First-principles data

At the r2SCAN+U level, V2Ti2O7 in C2/m shows a magnitude of e²qQ/h at the V site of 4.69 MHz and a highest ν_NQR(V) of 0.963 MHz.

According to r2SCAN+rVV10, InSrLiAs2 in C2/m has a magnitude of e²qQ/h at the Sr site of 52.8 MHz, a highest ν_NQR(Sr) of 8.54 MHz, an EFG V_zz (In) of 7.57 ×10²¹ V/m², an asymmetry parameter η of the In EFG tensor of 0.62, a magnitude of e²qQ/h at the In site of 141 MHz and a highest ν_NQR(In) of 22.8 MHz.

At the r2SCAN level, BiHf2As in P63/mmc shows a magnitude of e²qQ/h at the Bi site of 89.5 MHz, a highest ν_NQR(Bi) of 14.9 MHz, an EFG V_zz (As) of 0.45 ×10²¹ V/m², an asymmetry parameter η of the As EFG tensor of 0.00, a magnitude of e²qQ/h at the As site of 3.42 MHz and a highest ν_NQR(As) of 1.71 MHz.

At the r2SCAN level, AlZnZrMg in Pmmm shows a magnitude of e²qQ/h at the Zr site of 10.8 MHz, a highest ν_NQR(Zr) of 3.06 MHz, an EFG V_zz (Zn) of 4.95 ×10²¹ V/m², an asymmetry parameter η of the Zn EFG tensor of 0.28, a magnitude of e²qQ/h at the Zn site of 14.6 MHz and a highest ν_NQR(Zn) of 4.31 MHz.

At the r2SCAN+rVV10 level, BeRb2Te2 in Ibam shows a magnitude of e²qQ/h at the Be site of 0.050 MHz, a highest ν_NQR(Be) of 0.026 MHz, an EFG V_zz (Te) of -17.1 ×10²¹ V/m² and an asymmetry parameter η of the Te EFG tensor of 0.26.

At the r2SCAN level, RuOF3 in P212121 shows a magnitude of e²qQ/h at the O site of 4.77 MHz and a highest ν_NQR(O) of 1.29 MHz.

According to r2SCAN, AlTi in Pnma has a magnitude of e²qQ/h at the Al site of 5.11 MHz and a highest ν_NQR(Al) of 1.48 MHz.

According to r2SCAN, RhInSr2O6 in P21/c has a magnitude of e²qQ/h at the In site of 105 MHz, a highest ν_NQR(In) of 17.4 MHz, an EFG V_zz (Rh) of 15.2 ×10²¹ V/m² and an asymmetry parameter η of the Rh EFG tensor of 0.22.

At the r2SCAN level, ScLiNaF5 in C2/c shows a magnitude of e²qQ/h at the Li site of 0.054 MHz, a highest ν_NQR(Li) of 0.028 MHz, an EFG V_zz (Sc) of 3.10 ×10²¹ V/m², an asymmetry parameter η of the Sc EFG tensor of 0.82, a magnitude of e²qQ/h at the Sc site of 16.5 MHz and a highest ν_NQR(Sc) of 3.27 MHz.

According to r2SCAN+U, NpNaRbCl6 in P-31c has a magnitude of e²qQ/h at the Na site of 0.330 MHz, a highest ν_NQR(Na) of 0.165 MHz, an EFG V_zz (Cl) of 4.99 ×10²¹ V/m², an asymmetry parameter η of the Cl EFG tensor of 0.40, a magnitude of e²qQ/h at the Cl site of 9.86 MHz and a highest ν_NQR(Cl) of 5.06 MHz.

At the r2SCAN+rVV10 level, C8H7ClO2Ru in P21/c shows a magnitude of e²qQ/h at the Cl site of 41.4 MHz and a highest ν_NQR(Cl) of 20.7 MHz.

At the r2SCAN level, Ga2Pt2SrBa in P-3m1 shows a magnitude of e²qQ/h at the Sr site of 35.9 MHz, a highest ν_NQR(Sr) of 5.98 MHz, an EFG V_zz (Ga) of 12.9 ×10²¹ V/m², an asymmetry parameter η of the Ga EFG tensor of 0.00, a magnitude of e²qQ/h at the Ga site of 53.5 MHz and a highest ν_NQR(Ga) of 26.7 MHz.